Crystal  Symmetry  Method  Remark  Result
strontium magnesium tantalate  #164  r2SCAN  -  unit cell volume (Z = 1) 192.6 Å³; volume per atom 12.84 Å³
Cd3PbS3Se  P4/mmm  LAK  -  unit cell volume 191.6 Å³; number of atoms in the cell 8
ScMg₃  #225  r2SCAN  -  unit cell volume (Z = 4) 357.6 Å³
Zr₃PdAu₅Al₃  #44  N12  -  unit cell volume 423.4 Å³; number of formula units Z 2
silver  #225  LDA  -  unit cell volume (4 atoms) 64.04 Å³; volume per atom 16.01 Å³
Pb2GeSn  R3m  PBE  -  unit cell volume (hexagonal axes, 12 atoms) 439.7 Å³
ZrPtS2Se2  P2/m  GFN1-xTB (tight binding)  doubtful: it relaxed to a cell whose proportions differ from the given one's by over 8%  unit cell volume 123.9 Å³; number of formula units Z 1
NaNpF6  Fm-3m  r2SCAN  -  unit cell volume (32 atoms) 655.4 Å³; volume per atom 20.48 Å³
MgB  P63/mmc  r2SCAN  -  unit cell volume 52.68 Å³; number of formula units Z 2
SrCaBr₂  #166  vdW-DF3-opt2  -  unit cell volume (hexagonal axes) 457.3 Å³; number of formula units Z 3
NbV₅  #164  HSE06  -  unit cell volume 83.10 Å³; number of atoms in the cell 6
PbSnO₂S  #38  PBE  -  unit cell volume (10 atoms) 176.4 Å³; volume per atom 17.64 Å³
FeScSe₃  #12  r2SCAN+rVV10  -  unit cell volume (20 atoms) 480.6 Å³
VTi₃Si₂Ge₂  #6  r2SCAN  -  unit cell volume 119.4 Å³; number of atoms in the cell 8
VRuCoPt  #47  AM05  -  unit cell volume 50.32 Å³; number of formula units Z 1; volume per atom 12.58 Å³
LiPtPd₂  #123  PET-OMat-S (machine-learned potential)  -  unit cell volume 58.10 Å³; number of atoms in the cell 4
PbSi₅  #12  ωB97X  -  unit cell volume (24 atoms) 522.7 Å³
BaPdAl₂O₅  #63  r2SCAN  -  unit cell volume 518.0 Å³; number of atoms in the cell 36
C₂₂H₁₄Cl₂F₄N₆O₂Zn  #5  r2SCAN+rVV10  -  unit cell volume (102 atoms) 1094 Å³; volume per atom 10.73 Å³
K₂FeSe₂O₆  #166  r2SCAN  -  unit cell volume (hexagonal axes, 33 atoms) 495.9 Å³
ZrSiSe₄  #115  PET-OMat-S (machine-learned potential)  -  unit cell volume 141.3 Å³; number of atoms in the cell 6; volume per atom 23.56 Å³
SrSc2ZrO6  P4/mmm  PBEsol  -  unit cell volume (Z = 1) 124.8 Å³
MnPt₃  #123  PET-OMat-S (machine-learned potential)  not the ground state  unit cell volume 60.36 Å³; number of formula units Z 1
CaSbN  #11  r2SCAN  -  unit cell volume 124.5 Å³; number of atoms in the cell 6